Calculated properties

- PtCa2Si [Cmcm, no. 63]: DFT (PBE) density ρ 5.67 g/cm3, energy relative to competing phases 53 meV atom⁻¹, E_coh per atom 4.24 eV per atom, Fermi-level density of states 0.25 per eV per atom
- LiBr3·H2O [Cm, no. 8]: r²SCAN+rVV10 density ρ 3.03 g/cm3, E_coh per atom 2.88 eV per atom